Simulation summary

We ran r2SCAN+U on CrF6Tc (I4/mmm) and found that its magnetic moment is 0.00 μB/formula unit.

We ran r²SCAN on BaLaO2 (P63/mmc) and found that its total spin moment is 0.00 μB per formula unit.

When OSc3Zn (Pm-3m) is calculated with r²SCAN, the magnetic moment per formula unit is 0.00 μB.

We ran r²SCAN on Ba2MnIr3O12 (R-3m) and found that its magnetic moment is 2.00 μB per formula unit.

When Bi2Ca3Se4Y3 (P-3m1) is calculated with rev-vdW-DF2, the total magnetic moment is 0.00 μB/formula unit.

We ran r2SCAN+U on Cu2O6PbW (Cmcm) and found that its magnetic moment is 0.00 μB/formula unit.

We ran r²SCAN on Al35IrN36 (P3m1) and found that its total magnetization per formula unit is 0.00 Bohr magnetons.

When InNi4Sc (F-43m) is calculated with r²SCAN, the total magnetic moment per formula unit is 0.00 μB.

When Al7Gd8MnO24 (P-1) is calculated with HSE (remark: the magnetic order is undecided), the magnetic moment is 24.0 μB/formula unit.

We ran r²SCAN on O6Sc2W (P42/mnm) and found that its total spin moment per formula unit is 0.00 μB.

We ran r2SCAN+U on TlPbCuSiO4 (P-1) and found that its magnetic moment is 0.00 μB/formula unit.

We ran r2SCAN+U on lammerite (Cu3(AsO4)2) (P21/c) and found that its total spin moment is 0.00 μB/formula unit.

We ran r²SCAN on osmium(IV) oxide (I4/m) and found that its magnetic moment is 0.00 μB/formula unit.

We ran r2SCAN+rVV10 on CoRhSe3 (R-3) and found that its magnetic moment is 0.00 μB/formula unit.

When Y5N4 (P21) is calculated with r²SCAN, the net magnetic moment is 0.00 μB/formula unit.

We ran PBE0 on barium superoxide (P-1) (remark: the magnetic order is undecided) and found that its total spin moment per formula unit is 2.0 μB.